formula & space group & theory & result \\
\hline
cubic BaCu$_2$ & Fd$\bar{3}$m, #227 & r2SCAN+rVV10 & volume 20.5 Å³ per atom \\
monoclinic C$_4$H$_6$Mn$_2$O$_6$ & P2$_1$/c, #14 & HSE & ε$_{inf}$ 2.70; RI 1.64; birefringence 0.105; below-gap reflectance 0.059; electronic part of the polarisability (α$_{el}$) 14.7 Å³ per formula unit \\
LiPd2Be15 & R-3m & phonons alone in r2SCAN, at 300 K & r2SCAN electron mean free path at 300 K, including any spin-orbit correction 13.9 nm; resistivity due to electron-phonon scattering at 300 K 17.94 micro-ohm cm \\
orthorhombic ordered Cd$_{0.75}$Zn$_{0.25}$Te & Pmm2, #25 & PBEsol+U & volume 32.4 Å³ per atom \\